Simulation summary

Q: What does r2SCAN+rVV10 give for CdHg₂S₃ [Cc]?
A: The Hg 5d electron count per atom (filled states) is 10, the VBM-referenced center of mass of the occupied Hg 5d partial DOS is -6.34 eV, the Cd 4d electron count per atom (filled states) is 10, the VBM-referenced center of mass of the occupied Cd 4d partial DOS is -7.95 eV, the S 3p electron count per atom (filled states) is 5.1 and the VBM-referenced center of mass of the occupied S 3p partial DOS is -2.52 eV.

Q: What does r2SCAN meta-GGA give for fcc elemental rubidium?
A: The Rb 4p electron count per atom (filled states) is 6.0 and the DOS-weighted average of E − EF over occupied Rb 4p states is -13.67 eV.